DFT (r2SCAN) predicts that Ba3Y2MoO9 in P-1 has a cell volume of 462.6 Å³ and a number of atoms in the cell of 30.
hybrid DFT (HSE06) predicts that Cs2GaScO4 in P2/m has a unit-cell volume of 122.6 Å³ and a number of formula units Z of 1.
SevenNet-l3i5 (machine-learned potential) predicts that Cd3SiO in Pm-3m has a cell volume V (5 atoms) of 95.06 Å³.
DFT (PBEsol) predicts that CsCl-type TiRu has a cell volume (Z = 1) of 28.25 Å³.
r2SCAN+SOC predicts that Y3InN in Pm-3m has a unit cell volume of 111.2 Å³ and a number of atoms in the cell of 5.
hybrid DFT (HSE06) predicts that Pb3ZrO8 in P2 has a cell volume (12 atoms) of 158.5 Å³ and a volume per atom of 13.21 Å³.
vdW-DF-cx gives cubic titanium tetrabromide a unit-cell volume of 1424 Å³, a number of formula units Z of 8 and a volume per atom of 35.61 Å³.
r2SCAN+U+rVV10 gives MnF3 (manganese trifluoride) in C2/c a unit cell volume (16 atoms) of 192.2 Å³.